crystal & symmetry & method & remark & result \\
\hline
NbAuGa & #194 & AM05 & - & unit cell volume (6 atoms) 98.25 Å³; volume per atom 16.38 Å³ \\
Au$_{6}$Mn$_{5}$ & #71 & r2SCAN & not the ground state & unit cell volume (22 atoms) 378.9 Å³ \\
NaRbO$_{2}$ & #44 & LDA & - & unit cell volume 138.3 Å³; number of formula units Z 2 \\
Hg$_{2}$SnSiAs$_{4}$ & #82 & PET-MAD-S 1.6 (machine-learned potential) & - & unit cell volume 420.3 Å³; number of formula units Z 2; volume per atom 26.27 Å³ \\